DFT results

Be2AlAsSe2 in Pmn21, #31 by r2SCAN+rVV10 => magnetization M 0.00 μ_B/atom
LaMnCuGe2 in I-4m2 by PBE => magnetization M 0.71 μ_B/atom